Computed values

Nb₅CN₄ (space group R3̄m), pressurized to 5 GPa; GGA-PBEsol; mean density of states in a window of roughly ±0.2 eV centred on EF: 0.424 states/eV per atom
CoPd4Zn (space group P4/mmm), at 12 GPa; GGA-PBEsol; mean density of states in a window of roughly ±0.2 eV centred on EF: 0.726 states/eV per atom; electron spin polarization in an energy window around EF: -51.21 %; maximum spin magnetic moment on a single atom: 1.979 μ_B; magnetocrystalline anisotropy energy (positive for an easy axis): -0.060 meV/atom; magneto-crystalline anisotropy energy (MAE) per volume (positive values favour an easy axis): -0.741 MJ/m³; M_orb for the most magnetic atomic species: 0.094 μ_B
Ba₃Pt₄Zn₂In₂ (space group P3̄m1); r²SCAN; 5p orbital population per Ba atom (occupied states): 6.0; occupied Ba 5p band centre relative to EF: -13.65 eV; 5d orbital population per Pt atom (occupied states): 9.4; occupied Pt 5d band centre relative to EF: -2.92 eV; 3d orbital population per Zn atom (occupied states): 10; occupied Zn 3d band centre relative to EF: -7.39 eV
ScNbMo₄ (space group F4̄3m); r²SCAN; density of states at the Fermi energy: 0.45 per eV per atom
RbTl2MnI6 (space group P1); r²SCAN+U+rVV10; Drude plasma frequency: 0.27 eV; Fermi-surface rms average of vF: 1.02 ×10⁵ m/s; ρ·λ: 729 ×10⁻¹⁶ Ω m²; lowest plasma frequency ωp: 0.20 eV; ωp,max: 0.33 eV; ρλ along the most favorable axis: 544 ×10⁻¹⁶ Ω m²
FePtSb6 (space group C2/m); r²SCAN+rVV10; electron effective mass: 0.30 m0
Ag₇FeF₁₂ (space group R3̄); r²SCAN+U; partial DOS of Ag 4d states at EF per eV and Ag atom: 0.52; partial DOS of Fe 3d states at EF per eV and Fe atom: 0.026; partial DOS of F 2p states at EF per eV and F atom: 0.12
YCuO₃ (space group P6₃cm); r²SCAN; ε2 at 0.5 eV excluding the intraband (Drude) term: 7.9; ε2 at 0.75 eV excluding the intraband (Drude) term: 5.1; ε2 at 1 eV excluding the intraband (Drude) term: 7.7; ε2 at 1.25 eV excluding the intraband (Drude) term: 6.6; ε2 at 1.5 eV excluding the intraband (Drude) term: 6.8; ε2 at 2 eV excluding the intraband (Drude) term: 7.5
ScPaSe₄ (space group C2/m); r²SCAN+rVV10 shifted to the HSE06 gap; refractive index at 589 nm nearly normal to the bc plane: 2.64; refractive index n along [010] at λ = 589 nm: 3.16; principal refractive index at 589 nm (axis inclined 3° to c): 3.27
Ba₂RuRhGe₂ (space group P4̄m2); r²SCAN+rVV10 (remark: metallic, and in good metals electrons carry most of the heat); Pugh ratio (K/G): 1.41; longitudinal speed of sound: 2.98 km/s; transverse sound velocity: 1.80 km/s; vm: 1.99 km/s; θD: 200 K; minimum phonon thermal conductivity: 0.42 W/m-K
amorphous 72.6SnO₂-27.4In₂O₃ (mol%); r²SCAN+rVV10 (remark: a learned potential made the glass); k_min(300 K) in the Cahill-Pohl model: 0.92 W/m-K; Cahill-Pohl minimum thermal conductivity at high temperature: 1.0 W/m-K; longitudinal wave velocity: 5.09 km/s; transverse sound velocity: 2.61 km/s
HgCd4Te5 (space group R3m); r²SCAN; net magnetic moment μ: 0.0 μB/atom
marcasite FeTe₂; r²SCAN; Pugh ratio (K/G): 1.22; longitudinal speed of sound: 5.01 km/s; transverse sound velocity: 3.14 km/s; vm: 3.46 km/s; θD: 372 K; minimum phonon thermal conductivity: 0.82 W/m-K
Li₃Ca₂PtO₆ (space group C2/m); r²SCAN; enthalpy of formation: -2.0 eV atom⁻¹
CaBi2O4 (space group C2/m), interstitial O; r²SCAN with HSE06 band edges; emission FWHM at 300 K for hole capture in charge state -2: 0.48 eV
Li₂AgGe (space group R3̄m), electrons as charge carriers; HSE06+SOC; thermopower at 600 K for a doping level of 1e+18 cm⁻³: 6 uV/K; thermopower at 600 K for a doping level of 1e+19 cm⁻³: 6 uV/K; thermopower at 600 K for a doping level of 1e+20 cm⁻³: 6 uV/K; thermopower at 600 K for a doping level of 1e+21 cm⁻³: 6 uV/K